First-principles data

Calculations on strontium manganese oxide (Sr2MnO3) (C2/c) with PET-OMat-S (machine-learned potential) (remark: not the ground state; without LO-TO splitting) yield a highest zone-center phonon frequency of 571 cm-1.
Calculations on intermetallic MnPt2Au (I4/mmm) with r²SCAN yield an absorption of a small sphere in water (400 to 700 nm) of 12 μm²/μm³ and an absorption of a small sphere in water (700 to 1350 nm) of 4.0 μm²/μm³.
With r²SCAN, we obtain for gallium niobium oxide (GaNbO4) (Pnc2) a strongest infrared line of 540 cm-1, a strongest infrared line's intensity of 1130 km/mol, a total infrared intensity of 7748 km/mol and a highest polar longitudinal frequency of 851 cm-1.
Calculations on AuPO4 (I-4) with PBEsol yield a lowest optical phonon at the zone centre (negative if imaginary) of 179.6 cm⁻¹, a mean electronic relative permittivity of 5.099, a lattice thermal conductivity along the c axis at 300 K of 6.746 W/(m K) and a long-wavelength refractive index (mean over directions) of 2.258.